Computed values

Q: What does r2SCAN give for an Al9 Mn3 Y2(100) slab (space group #63)?
A: The WF is 4.0 eV.

Task: estimate the r2SCAN result for the (110) surface of U4Tc7Si6 (space group Im-3m) (ending in half a plane of Tc over U2TcSi2).
Answer: WF 3.5 eV

Q: What does r2SCAN give for the (111) surface of Sc3GaN (space group Pm-3m) (ending in Sc3Ga over N)?
A: The WF is 3.9 eV.

Task: estimate the SG4 result for a (100) film of SrPd4Si4 (about 8 Å thick (on the ordered crystal's own axes), with Pt for the outermost Pd).
Answer: WF 4.3 eV

Task: estimate the r2SCAN result for a N5 Ti6(010) slab (space group #12) (half a plane of Ti2N termination above Ti2N2).
Answer: WF 3.0 eV

Task: estimate the r2SCAN+rVV10 result for an In2 Ir1 Sr1(112) slab (space group #63).
Answer: WF 3.6 eV

Task: estimate the r2SCAN result for a MnP-type palladium monosilicide(012) slab (space group #62).
Answer: WF 4.6 eV

Task: estimate the PBEsol result for the (201) surface of Nb4CoSi (space group P4/mcc) (no spin).
Answer: WF 4.1 eV

Q: What does r2SCAN give for a Mo2 N5 Ti2(103) slab (space group #12)?
A: The WF is 3.9 eV.

Task: estimate the r2SCAN result for an Al6 La1 Rh1(001) slab (space group #123) (Al termination above 2 Al).
Answer: WF 4.2 eV

Q: What does r2SCAN give for the (112) surface of BaZn2Ge2 (space group I4/mmm)?
A: The WF is 3.7 eV.

Q: What does r2SCAN give for an As1 Ni1 Pd1(0001) slab (space group #189) (Pd3As termination above Ni3As2)?
A: The WF is 4.6 eV.

Task: estimate the r2SCAN result for a Ta1 W1(110) slab (space group #65) (W termination above Ta).
Answer: WF 4.3 eV

Task: estimate the r2SCAN result for a Co1 P1 Ta4(100) slab (space group #124) (P termination above Ta).
Answer: WF 4.5 eV

Task: estimate the r2SCAN result for an orthorhombic Ru2Ge3(100) slab (half a plane of Ge termination above Ge and 2 Ru).
Answer: WF 4.7 eV

Q: What does r2SCAN give for an Au1 Sn1 Zn1 Zr1(010) slab (space group #47) (half a plane of AuSn termination above ZrZn)?
A: The WF is 4.8 eV.

Task: estimate the r2SCAN result for a Sc4 Se3 Si1(001) slab (space group #139) (Sc termination above 2 Se).
Answer: WF 3.0 eV

Task: estimate the r2SCAN result for a gamma-Au5Zn8(100) slab (half a plane of Zn termination above Au).
Answer: WF 4.5 eV

Q: What does PBEsol give for an As2 Rh2 Y1(100) slab (space group #129) (8.3 Å film)?
A: The WF is 4.2 eV.

Task: estimate the PBEsol result for the (11-20) surface plane of ScPo (scandium polonide) (space group #194).
Answer: WF 3.4 eV

Task: estimate the r2SCAN result for the (10-1) surface of V4As3 (space group C2/m) (ending in As over V and VAs).
Answer: WF 4.6 eV

Q: What does PBEsol give for a μ-Ta7Fe6(10-11) slab (12.5 Å film)?
A: The WF is 4.3 eV.

Task: estimate the r2SCAN result for a Ge3 Yb2 Zn3(001) slab (space group #12) (Yb termination above Zn).
Answer: WF 4.0 eV

Task: estimate the PBEsol result for the (001) surface of Ti3B3N (space group Cmcm) (6.0 Å film).
Answer: WF 3.9 eV

Q: What does r2SCAN+rVV10 give for an In4 S2 Se3(100) slab (space group #12) (half a plane of Se termination above In)?
A: The WF is 4.8 eV.

Q: What does r2SCAN give for a Mg5 Rh6 Y1(001) slab (space group #65) (3 Mg termination above 3 Rh)?
A: The WF is 3.1 eV.

Task: estimate the PBEsol result for an Ir1 Pd3 Pt4(100) slab (space group #139) (9.7 Å film).
Answer: WF 5.5 eV

Q: What does r2SCAN give for the (010) surface plane of ScC (scandium monocarbide) (space group #62)?
A: The WF is 3.7 eV.

Task: estimate the r2SCAN result for a Cu1 La1 Si3 Y1(010) slab (space group #69) (half a plane of LaY termination above CuSi3).
Answer: WF 2.5 eV

Task: estimate the r2SCAN+rVV10 result for an ordered InSb0.75As0.25(111) slab (space group #215) (half a plane of In termination above In).
Answer: WF 4.2 eV

Q: What does r2SCAN give for a N4 Na1 Nb3(01-13) slab (space group #164)?
A: The WF is 3.4 eV.

Q: What does r2SCAN give for a Fe2 O7 Sr3(001) slab (space group #139) (O termination above Sr)?
A: The WF is 2.9 eV.